First-principles data

AlInTe₃ in Cc, point defect Te_Al by r²SCAN+rVV10 with HSE06 band edges (remark: further charges may be stable) => ZPL energy for electron capture by the 0 charge state 0.89 eV, lattice relaxation energy for electron capture by the 0 charge state 0.27 eV, ⟨ħω⟩ (e⁻ capture, initial q = 0) 17 meV, HR factor S, lower limit (e⁻ capture, charge state 0) 16.2, classical energy barrier to non-radiative electron capture by the defect in charge state 0 0.36 eV, PL band maximum ħω_max for radiative capture of a CBM electron in charge state 0 0.62 eV